Calculated properties

LDA gives tetragonal BaAgAu2Zn (I-4m2) a formation enthalpy of -0.33 eV atom⁻¹.